Calculated properties

At the DFT-r2SCAN level, the S_{C}-P_{C} associate in diamond (C) (remark: P_C–S_C(+3) may not be converged) shows a minimum computed energy of the pair at 2.52 Å relative to the pair at its shortest separation (total charge +3) of -1.42 eV, a minimum computed energy of the pair at 2.95 Å relative to the pair at its shortest separation (total charge +3) of -1.74 eV and a minimum computed energy of the pair at 3.56 Å relative to the pair at its shortest separation (total charge +3) of -1.93 eV.
According to DFT-r2SCAN, Bi₂SmO₄Cl (space group P4/mmm, No. 123) (calculated at 600 K) has a phonon frequency below which 50% of the heat is carried of 60 cm^-1 and a phonon frequency below which 90% of the heat is carried of 326 cm^-1.